DFT (r2SCAN) predicts that the lithium yttrium zirconium oxide LiYZr$_{2}$O$_{6}$ (Pmc2$_{1}$, no. 26) has a unit cell volume (Z = 2) of 246.6 Å³.